DFT results

r2SCAN+U predicts that orthorhombic Ni₅CrO₁₀B₂ (Pmc2₁, no. 26) has a net magnetic moment of 0.22 μB per atom.
r²SCAN predicts that fluorite-type NpH₂ has a net magnetic moment of 0.00 μB per atom.